At the DFT (r2SCAN) level, CaC₂As₂ in Pm shows a theoretical density of 4.00 g/cc, a ΔE vs. competing phases of 50 meV atom⁻¹, an E_coh of 5.09 eV/atom and a total density of states (TDOS) at EF of 0.08 per eV per atom.
At the DFT (r2SCAN) level, Ni₂AlSi₃ in I4̄2d shows a theoretical density of 4.78 g/cc, a ΔE vs. competing phases of -23 meV atom⁻¹, an E_coh of 4.96 eV/atom and a total density of states (TDOS) at EF of 0.17 per eV per atom.
According to DFT (r2SCAN), Mg3Se2S in Cc has a theoretical density of 2.91 g/cc, a ΔE vs. competing phases of 18 meV atom⁻¹ and an E_coh of 3.71 eV/atom.
According to r2SCAN+U, Cu2NiO3 in Cmmm has a theoretical density of 5.12 g/cc and a ΔE vs. competing phases of 292 meV atom⁻¹.
According to DFT (r2SCAN), Nb₁₂IrAu₃ in Pmmm has a theoretical density of 11.2 g/cc.
At the r2SCAN+rVV10 level, amorphous Te-Se-Si (29 at.% Se and 9 at.% Si, balance Te) (remark: a learned potential made the glass) shows a mass per unit volume of 5.10 g/cc.
At the r2SCAN+rVV10 level, amorphous Sb27Te38Se35 (remark: a learned potential made the glass) shows a density (d) of 5.545 g/cc, a Young's modulus E of 21.705 GPa, a mean coordination number of 2.470, a bond length averaged over all bonds of 2.738 Å and an E_form of -0.059 eV/atom.
At the DFT (r2SCAN) level, MgY3N in Pm-3m shows a theoretical density of 4.360 g/cc, an avg. NN distance rNN of 2.642 Å, a length of lattice vector a of 4.879 Å and a mean Y-site bond distance (CN = 2) of 2.440 Å.
At the DFT (r2SCAN) level, Mo-Ta-B glass (36 at.% Ta and 12 at.% B, balance Mo) (remark: a learned potential made the glass) shows a density (d) of 12.219 g/cc, a mean coordination number of 12.447, a bond length averaged over all bonds of 2.848 Å and an E_form of 0.091 eV/atom.
At the r2SCAN+D3(BJ) level, TiSn₂Se₃S₃ in R3 shows a theoretical density of 4.813 g/cc, an avg. NN distance rNN of 2.527 Å, a length of lattice vector a of 6.399 Å, a cell length c of 18.05 Å and a mean Ti-site bond distance (CN = 6) of 2.540 Å.
At the DFT (r2SCAN) level, Fe₃NiRh₄ in Pmmm shows a theoretical density of 10 g/cc.
At the r2SCAN+rVV10 level, amorphous S-Si-Ag (25 at.% Si and 18 at.% Ag, balance S) (remark: a learned potential made the glass) shows a density (d) of 3.337 g/cc, a Young's modulus E of 31.9 GPa, a mean coordination number of 3.35, a bond length averaged over all bonds of 2.353 Å and an E_form of -0.483 eV/atom.
According to r2SCAN+rVV10, amorphous Si84Al16 oxynitride with 60% N (remark: a learned potential made the glass) has a density (d) of 2.905 g/cc, a Young's modulus E of 186.271 GPa, an average cation coordination of 4.045, a bond length averaged over all bonds of 1.729 Å and an E_form of -1.772 eV/atom.
At the DFT (r2SCAN) level, Zr₂SnC MAX phase in P6₃/mmc shows a theoretical density of 7.19 g/cc, a ΔE vs. competing phases of -18 meV atom⁻¹ and a total density of states (TDOS) at EF of 0.39 per eV per atom. Experiment gives it a density of 7.16 g/cm³.
According to DFT (r2SCAN), Rb₁₀Cu₂Cd₃Sn₃Sb₂ in Cmcm has a theoretical density of 4.01 g/cc, a ΔE vs. competing phases of 38 meV atom⁻¹ and an E_coh of 1.98 eV/atom.
According to r2SCAN+U, CaCu3O4 in Pm-3n has a theoretical density of 5.71 g/cc.
At the r2SCAN+rVV10 level, amorphous hafnium tantalum silicon oxide (Ta/(Hf+Ta+Si) = 0.33, Si/(Hf+Ta+Si) = 0.31) (remark: a learned potential made the glass) shows a mass per unit volume of 6.42 g/cc.
At the r2SCAN+rVV10 level, amorphous Si65Sr21Al14 oxynitride with 40% N (remark: a learned potential made the glass) shows a mass per unit volume of 3.18 g/cc.
According to DFT (r2SCAN), BN in P6₃/mmc has a theoretical density of 2.21 g/cc and an E_coh of 6.87 eV/atom. Experimentally, BN (P63/mmc) has a density of 2.27 g/cm³ (h-BN) and a cohesive energy of 6.6 eV per atom (hexagonal).
At the r2SCAN+rVV10 level, As₂Se₃ in R3 shows a theoretical density of 4.25 g/cc, a ΔE vs. competing phases of 45 meV atom⁻¹ and an E_coh of 2.94 eV/atom. In the lab, As2Se3 (amorphous) shows a density of 4.6 g/cm³. In the lab, As2Se3 (phase not stated) shows a cohesive energy of 2.93 eV per atom (heats of formation).
At the r2SCAN+U level, α-Cu₃V₂O₈ in P1̄ shows a theoretical density of 4.49 g/cc and a ΔE vs. competing phases of 7 meV atom⁻¹. In experiments on Cu3V2O8 (P-1), the density is 4.5 g/cm³ (mcbirneyite, calculated from X-ray cell).
According to r2SCAN+rVV10, Ba₅Sb₂Te in Pnma has a theoretical density of 5.17 g/cc and an E_coh of 3.72 eV/atom.
At the r2SCAN+rVV10 level, amorphous Se-Si (43 at.% Si, balance Se) (remark: a learned potential made the glass) shows a density (d) of 3.215 g/cc, a Young's modulus E of 21.668 GPa, a mean coordination number of 2.867, a bond length averaged over all bonds of 2.309 Å and an E_form of -0.301 eV/atom.
At the DFT (r2SCAN) level, TlV₃O₈ in P2₁/m shows a theoretical density of 4.92 g/cc, a ΔE vs. competing phases of -5 meV atom⁻¹ and an E_coh of 5.57 eV/atom.
At the DFT (r2SCAN) level, BaSrZn₂Si₂ in P6̄m2 shows a theoretical density of 4.498 g/cc, an avg. NN distance rNN of 2.792 Å, a length of lattice vector a of 4.282 Å, a cell length c of 38.30 Å and a mean Zn-site bond distance (CN = 3) of 2.472 Å.
According to r2SCAN+rVV10, amorphous silicon boron calcium aluminum oxide (B/(Si+B+Ca+Al) = 0.23, Ca/(Si+B+Ca+Al) = 0.18, Al/(Si+B+Ca+Al) = 0.05) (remark: a learned potential made the glass) has a density (d) of 2.393 g/cc, a Young's modulus E of 63.972 GPa, an average cation coordination of 4.212, a bond length averaged over all bonds of 1.795 Å and an E_form of -2.963 eV/atom.
According to r2SCAN+U, hexagonal BaCoO₃ has a theoretical density of 6.13 g/cc. Experiment gives it a density of 6.1 g/cm³ (BaNiO3 type).
According to r2SCAN+U, LiCuO2 in I4/m has a theoretical density of 3.63 g/cc and a ΔE vs. competing phases of 77 meV atom⁻¹.
At the DFT (r2SCAN) level, HfZrTi2Ge8 in Pmm2 (1 + 1 superlattice) shows a theoretical density of 7.684 g/cc, an avg. NN distance rNN of 2.638 Å, a length of lattice vector a of 3.718 Å, a b of 3.728 Å, a cell length c of 14.76 Å and an average nearest-neighbor distance around Hf (CN = 10) of 2.866 Å.
At the DFT (r2SCAN) level, W₅Si₆ in I4/mmm shows a theoretical density of 11.84 g/cc, a ΔE vs. competing phases of 14 meV atom⁻¹, an E_coh of 6.41 eV/atom and a total density of states (TDOS) at EF of 0.24 per eV per atom.
According to r2SCAN+rVV10, amorphous Ge50Se30Te20 (remark: a learned potential made the glass) has a mass per unit volume of 5.04 g/cc.
According to DFT (r2SCAN), V3B7 in R-3m (no spin) has a theoretical density of 4.89 g/cc, an E_coh of 6.39 eV/atom and a total density of states (TDOS) at EF of 0.303 per eV per atom.